DFT results

AgPdIrF6 (space group P42nm)
functional: r²SCAN
electron DOS mass mde: 15 mₑ
effective density of states at the conduction band edge at room temperature: 1.4e+21 cm⁻³
ΔE to next CB (same spin): 0.00 eV
mh*: 9.2 mₑ
density-of-states mass md* for holes: 6.8 mₑ
valence-band effective DOS at room temperature: 4.4e+20 cm⁻³

BiPd2O4 (space group P-1)
functional: r²SCAN
solar absorptance of an opaque sample: 69 %
VLT (10 nm film): 45 %
hyperbolic window width: 0.20 eV
mean ε2 over 800–2500 nm (interband only, no Drude term): 2.9

wurtzite-stannite CZTSe
functional: BEEF-vdW
reflectance at 589 nm: 29.74 %
n(589 nm): 3.143
k at 589 nm: 0.854
n(193 nm): 1.873
k at 193 nm: 2.157

ErPtSb (space group F-43m)
functional: r²SCAN
one-dimensional rms displacement of Er atoms at 298 K: 0.070 angstrom
one-dimensional rms displacement of Pt atoms at 298 K: 0.078 angstrom
one-dimensional rms displacement of Sb atoms at 298 K: 0.070 angstrom